Calculated properties

r2SCAN meta-GGA run on Y2RuPdAl4 (Amm2) finished: energy above hull (E_hull) = 56 meV atom⁻¹, cohesive energy of the solid = 4.86 eV atom⁻¹, DOS at the Fermi level = 0.59 per eV per atom, bare electronic specific heat coefficient γ = 11.20 mJ/(mol K²), mass per unit volume = 5.38 g/cm^3
r2SCAN meta-GGA run on Ca2NiPt3Al4 (P-4m2, No. 115) finished: energy above hull (E_hull) = 45 meV atom⁻¹, cohesive energy of the solid = 4.98 eV atom⁻¹, DOS at the Fermi level = 0.49 per eV per atom, bare electronic specific heat coefficient γ = 11.7 mJ/(mol K²), mass per unit volume = 7.59 g/cm^3, energy of formation including the spin-orbit interaction = -0.941 eV atom⁻¹
r2SCAN meta-GGA run on Sr2MgIr2 (Immm) finished: energy above hull (E_hull) = 46 meV atom⁻¹, cohesive energy of the solid = 4.21 eV atom⁻¹, DOS at the Fermi level = 0.54 per eV per atom, bare electronic specific heat coefficient γ = 6.35 mJ/(mol K²), mass per unit volume = 8.09 g/cm^3, energy of formation including the spin-orbit interaction = -0.290 eV atom⁻¹
r²SCAN+rVV10 run on AmOBr (P4/nmm, No. 129) finished: energy above hull (E_hull) = 0.0 meV atom⁻¹, cohesive energy of the solid = 5.12 eV atom⁻¹, DOS at the Fermi level = 0.33 per eV per atom, bare electronic specific heat coefficient γ = 2.37 mJ/(mol K²), mass per unit volume = 9.12 g/cm^3, energy of formation including the spin-orbit interaction = -2.857 eV atom⁻¹; vs experimental value: formation enthalpy -887 kJ/mol (298 K)
r2SCAN meta-GGA run on VAgAu4 (Pmmm, No. 47) finished: energy above hull (E_hull) = 30 meV atom⁻¹, cohesive energy of the solid = 3.63 eV atom⁻¹, DOS at the Fermi level = 0.44 per eV per atom, bare electronic specific heat coefficient γ = 6.30 mJ/(mol K²), mass per unit volume = 15.31 g/cm^3, energy of formation including the spin-orbit interaction = -0.095 eV atom⁻¹
r2SCAN meta-GGA run on Ni8Sn (I4/mmm) finished: energy above hull (E_hull) = 54 meV atom⁻¹, cohesive energy of the solid = 4.50 eV atom⁻¹, DOS at the Fermi level = 1.03 per eV per atom, bare electronic specific heat coefficient γ = 21.87 mJ/(mol K²), mass per unit volume = 9.47 g/cm^3, energy of formation including the spin-orbit interaction = -0.005 eV atom⁻¹
r²SCAN+rVV10 run on BaAsF (C2/m, No. 12) finished: energy above hull (E_hull) = 118 meV atom⁻¹, cohesive energy of the solid = 4.57 eV atom⁻¹, DOS at the Fermi level = 0.11 per eV per atom, bare electronic specific heat coefficient γ = 0.78 mJ/(mol K²), mass per unit volume = 5.28 g/cm^3
r2SCAN meta-GGA run on SrNi2Si (Pmmn) finished: energy above hull (E_hull) = 0.0 meV atom⁻¹, cohesive energy of the solid = 4.45 eV atom⁻¹, DOS at the Fermi level = 0.33 per eV per atom, bare electronic specific heat coefficient γ = 3.16 mJ/(mol K²), mass per unit volume = 5.28 g/cm^3